First-principles data

When tetragonal PtTeO [P4/mmm] is calculated with OFR2, the cell volume is 51.29 Å³ and the number of atoms in the cell is 3.

We ran r2SCAN+D4 on Ho(NO3)3 [P21/c] and found that its cell volume (Z = 4) is 636.0 Å³.

We ran r²SCAN on hexagonal In19Pt8Sc3 [P63/mmc] and found that its cell volume (Z = 2) is 1291 Å³.

We ran r2SCAN+rVV10 on monoclinic AgBiI4O12 [Cc] and found that its cell volume (Z = 8) is 2212 Å³.

When monoclinic ZnCd3S3Te [Cm] is calculated with GGA-PBEsol, the cell volume (16 atoms) is 406.3 Å³.

When 6R-TaS2 [R3m] is calculated with rev-vdW-DF2, the cell volume (hexagonal axes) is 342.3 Å³, the number of formula units Z is 6 and the volume per atom is 19.01 Å³.

We ran GGA-PBEsol on tetragonal AuZnCa2N [P4/mmm] and found that its cell volume (5 atoms) is 92.13 Å³.

We ran BLYP on cubic WYBaNaO6 [F-43m] and found that its cell volume is 601.4 Å³, its number of formula units Z is 4 and its volume per atom is 15.04 Å³.

We ran PBEsol+U on trigonal ZnMgO2 [P3m1] and found that its cell volume is 47.54 Å³ and its number of atoms in the cell is 4.

We ran r2SCAN+rVV10 on monoclinic Hf2AgSe4 [P2/c] and found that its cell volume (70 atoms) is 1684 Å³.

We ran r²SCAN on tetragonal Ir6Mn7NaAs [P4/nmm] and found that its cell volume is 439.8 Å³, its number of formula units Z is 2 and its volume per atom is 14.66 Å³.

When Li5AgCu4 [Cmmm] is calculated with HSE, the cell volume is 286.2 Å³ and the number of formula units Z is 2.

When tetragonal AlNiSc2 [P4/mmm] is calculated with r²SCAN, the cell volume is 70.04 Å³, the number of formula units Z is 1 and the volume per atom is 17.51 Å³.

When monoclinic Sn4Al2Ru [C2] is calculated with r²SCAN, the cell volume is 1079 Å³ and the number of atoms in the cell is 42.

When orthorhombic Ga3PAs2 [Immm] is calculated with GFN1-xTB (tight binding), the cell volume (Z = 2) is 229.8 Å³.

We ran PET-OMat-S (machine-learned potential) on Ni2Ge3O8 [C2/m] and found that its cell volume (26 atoms) is 276.5 Å³.

We ran r2SCAN+U on monoclinic MnPb4Sb3O13 [Cm] and found that its cell volume is 581.7 Å³ and its number of atoms in the cell is 42.

We ran SCAN on TiPdAu [I4mm] and found that its cell volume is 94.04 Å³ and its number of atoms in the cell is 6.

When orthorhombic Fe4Sr4O11 [Pnnm] is calculated with r2SCAN+U, the cell volume is 466.6 Å³, the number of formula units Z is 2 and the volume per atom is 12.28 Å³.

When monoclinic In3Ag2 [C2/m] is calculated with MACE-MPA-0 (machine-learned potential), the cell volume is 225.4 Å³ and the number of formula units Z is 2.

When tetragonal GaHg2CuSe4 [I-4] is calculated with vdW-DF-cx, the cell volume is 413.5 Å³, the number of formula units Z is 2 and the volume per atom is 25.84 Å³.

We ran GGA-PBEsol on VNbC2 [Pmm2] and found that its cell volume is 40.83 Å³ and its number of atoms in the cell is 4.

We ran r2SCAN+rVV10 on monoclinic UAuI6 [C2/m] and found that its cell volume is 629.0 Å³ and its number of formula units Z is 2.

When CoMn2F6 [P21/c] is calculated with r2SCAN+U, the cell volume is 224.8 Å³ and the number of atoms in the cell is 18.

When tetragonal Pt2Ti2Y [I4/mmm] is calculated with r²SCAN, the cell volume (10 atoms) is 197.9 Å³.

When tetragonal ScLaP2 [P4/mmm] is calculated with DFT-LDA, the cell volume is 89.04 Å³ and the number of atoms in the cell is 4.

We ran vdW-DF2 on orthorhombic Se (selenium) [Pmma] and found that its cell volume (4 atoms) is 107.3 Å³ and its volume per atom is 26.82 Å³.

We ran PBE0 on hexagonal Ti3GeC2 [P63/mmc] and found that its cell volume (12 atoms) is 144.8 Å³.

We ran r2SCAN+U+rVV10 on orthorhombic Cr3Cl5F [Cmmm] and found that its cell volume is 771.8 Å³ and its number of atoms in the cell is 36.

We ran GGA-PBE on C40 chromium disilicide and found that its cell volume is 107.0 Å³ and its number of atoms in the cell is 9.

When rhombohedral Sn18Zr30MgSi5 [R-3m] is calculated with r²SCAN, the cell volume (hexagonal axes, 162 atoms) is 3462 Å³.

We ran PW91 on Zn3CdTe4 [P-43m] and found that its cell volume is 245.6 Å³, its number of atoms in the cell is 8 and its volume per atom is 30.70 Å³.